Calculated properties

Compound & Symmetry & Theory & Result \\
\hline
AcRuPN & P4/nmm & r2SCAN meta-GGA & interband part of Im ε(ω) at a photon energy of 3 eV 7.3; interband part of Im ε(ω) at a photon energy of 5 eV 7.8 \\
orthorhombic MoRhIr$_4$ & #65 & r2SCAN meta-GGA & interband part of Im ε(ω) at a photon energy of 0.5 eV 132; interband part of Im ε(ω) at a photon energy of 0.75 eV 112; interband part of Im ε(ω) at a photon energy of 1 eV 77; interband part of Im ε(ω) at a photon energy of 1.25 eV 68; interband part of Im ε(ω) at a photon energy of 1.5 eV 61; interband part of Im ε(ω) at a photon energy of 2 eV 45 \\
cubic NiCuZnAl & #216 & r2SCAN meta-GGA & interband part of Im ε(ω) at a photon energy of 3 eV 18; interband part of Im ε(ω) at a photon energy of 5 eV 11 \\
rhombohedral Ba$_2$PtGe & #160 & r2SCAN+rVV10 & interband part of Im ε(ω) at a photon energy of 3 eV 3.7; interband part of Im ε(ω) at a photon energy of 5 eV 4.3 \\
orthorhombic Sc$_2$PtAs & #38 & r2SCAN meta-GGA & interband part of Im ε(ω) at a photon energy of 0.5 eV 14; interband part of Im ε(ω) at a photon energy of 0.75 eV 19; interband part of Im ε(ω) at a photon energy of 1 eV 12; interband part of Im ε(ω) at a photon energy of 1.25 eV 12; interband part of Im ε(ω) at a photon energy of 1.5 eV 16; interband part of Im ε(ω) at a photon energy of 2 eV 16 \\
orthorhombic Ni$_5$GaAs$_2$ & #71 & r2SCAN meta-GGA & interband part of Im ε(ω) at a photon energy of 3 eV 9.5; interband part of Im ε(ω) at a photon energy of 5 eV 9.4 \\
tetragonal Ti$_2$MnCoPt$_2$Ga$_2$ & #115 & r2SCAN meta-GGA & interband part of Im ε(ω) at a photon energy of 3 eV 18; interband part of Im ε(ω) at a photon energy of 5 eV 11 \\
cubic Ta$_2$MnRu & #225 & r2SCAN meta-GGA & interband part of Im ε(ω) at a photon energy of 0.5 eV 60; interband part of Im ε(ω) at a photon energy of 0.75 eV 31; interband part of Im ε(ω) at a photon energy of 1 eV 21; interband part of Im ε(ω) at a photon energy of 1.25 eV 16; interband part of Im ε(ω) at a photon energy of 1.5 eV 17; interband part of Im ε(ω) at a photon energy of 2 eV 28 \\